Computed values

Formula, Symmetry, System, Functional, Remark, Result
MgMnSnS₄, No. 74, -, r2SCAN meta-GGA, -, elastic constant C44 42.7 GPa; elastic constant C55 36.9 GPa; elastic constant C66 15.7 GPa
In₂Te₃, No. 1, "two-dimensional (2D) nanosheet, 1 monolayer", rVV10, -, E_form -0.15 eV/atom
RbLiCuBr₄, No. 2, -, r2SCAN+U+rVV10, -, magnitude of the Li quadrupole coupling constant 0.078 MHz; highest NQR transition frequency for Li 0.042 MHz; principal EFG component V_zz at the Cu site -12.4 ×10²¹ V/m²; EFG asymmetry (Cu) 0.06; magnitude of the Cu quadrupole coupling constant 65.9 MHz; highest NQR transition frequency for Cu 33.0 MHz
Mg7Bi3N2, Cmmm, -, r2SCAN+rVV10, -, ε_2 at 0.5 eV excluding the intraband (Drude) term 9.4; ε_2 at 0.75 eV excluding the intraband (Drude) term 7.2; ε_2 at 1 eV excluding the intraband (Drude) term 5.7; ε_2 at 1.25 eV excluding the intraband (Drude) term 3.8; ε_2 at 1.5 eV excluding the intraband (Drude) term 3.8; ε_2 at 2 eV excluding the intraband (Drude) term 5.1
Ti₃Al₄C₆, No. 166, "(0001)-oriented surface, Al-terminated, with C beneath", r2SCAN meta-GGA, -, out-of-plane displacement of outer aluminum atoms (positive away from the slab centre) -0.07 angstrom
MnSb4Se7, C2/m, "neutral Sb vacancy (6-fold site), 36-atom cell", BEEF-vdW, "not the ground state; doubtful: the moment doesn't fit the electron count, so bands are partly filled on this k-mesh", total spin magnetic moment of the cell 12.5 μB; highest spin moment of any atom 3.968 μB
U₃Si, No. 139, -, DFT (PBEsol), -, shear sound speed (polycrystalline) 2.491 km/s; Θ_D (elastic) 311.5 K
Ca₃Ru₂Ge₇, No. 65, -, r2SCAN meta-GGA, -, D(E_F) 0.40 per eV per atom
Y₄Pd₃Si, No. 25, -, r2SCAN meta-GGA, -, reflectance at 450 nm 43 %; reflectance at 550 nm 52 %; reflectance at 633 nm 53 %; reflectance at 650 nm 54 %
Rb3TcCl7, Cm, -, HSE06 hybrid DFT, -, computed band gap 3.18 eV
La₃RhIrPdSn₃, No. 174, -, r2SCAN meta-GGA, -, average Bader volume of La 21.6 Å^3; average Bader volume of Rh 21.6 Å^3; average Bader volume of Ir 27.0 Å^3; average Bader volume of Pd 24.9 Å^3; average Bader volume of Sn 24.1 Å^3
YTi₄N₆, No. 63, -, r2SCAN meta-GGA, -, elastic constant C11 528 GPa; elastic constant C12 127 GPa; elastic constant C13 137 GPa; elastic constant C22 465 GPa; elastic constant C23 138 GPa; elastic constant C33 368 GPa
Zr₂Mn₃Ni₄, No. 12, -, r2SCAN meta-GGA, -, elastic constant C44 83.1 GPa; elastic constant C55 30.5 GPa; elastic constant C66 67.0 GPa; elastic constant C15 -16.6 GPa; elastic constant C25 24.2 GPa; elastic constant C35 6.6 GPa
V₃B₂, No. 127, dilute O at the B position, r2SCAN meta-GGA, with a chemical potential of -1.99 eV for the replaced atom, E_sol relative to the pure solute element -2.21 eV
Gd₂Mn₂Ni₅Cu₃, No. 63, -, r2SCAN meta-GGA, -, theoretical density 8.69 g cm⁻³; formation energy with respect to competing phases 8 meV atom⁻¹; cohesion energy 4.39 eV/atom; electronic DOS g(E_F) 0.52 per eV per atom
LiCrSnF₆, No. 149, -, r2SCAN+U, -, energy above hull (E_hull) 24 meV atom⁻¹; theoretical density 4.06 g cm⁻³; formation energy per atom including spin-orbit coupling -2.849 eV/atom
YHf2Fe9, R-3m, -, r2SCAN meta-GGA, -, bulk modulus B 147 GPa
La₄RuN, No. 12, -, r2SCAN+rVV10, -, ρλ product along the least favorable axis 37.4 ×10⁻¹⁶ Ω m²; spin polarization of the current -23 %
ordered ScAs₀.₇₅P₀.₂₅, No. 65, -, r2SCAN meta-GGA, -, normalized first moment of the occupied P 3p projected density of states about E_F -2.71 eV
ordered RbSnSb₀.₅P₀.₅, No. 156, -, r2SCAN+rVV10, -, cell volume per atom 34.5 Å^3/atom
C2/c Ta6S(001) on Cmcm Fe3Al2Si4(010), -, -, r2SCAN+rVV10, -, separation work 4.94 J/m2; shortest distance across the interface 2.38 angstrom; ΔΦ (Ta₆S relative to Fe₃Al₂Si₄) -0.167 eV
CsBe2UCl8, R-3, -, r2SCAN+U, -, magnitude of the Be quadrupole coupling constant 0.473 MHz; highest NQR transition frequency for Be 0.236 MHz
Rb₃AcPu₂S₆, No. 12, -, r2SCAN+rVV10, -, "electron occupation of the 4p subshell per rubidium atom 6.0; rubidium 4p band centre (filled states only, valence band top at zero) -11.40 eV; electron occupation of the 6d subshell per actinium atom 1.7; electron occupation of the 5f subshell per actinium atom 0.4; actinium 5f band centre (filled states only, valence band top at zero) -2.54 eV; electron occupation of the 6d subshell per plutonium atom 2.0"
LiMgAlF₆, No. 150, -, r2SCAN meta-GGA, -, "constant-volume specific heat (Cv, 298 K) 1.01 J g⁻¹ K⁻¹"